W23UN48 [C222, no. 21] / r²SCANh / calculated electronic band gap 1.70 eV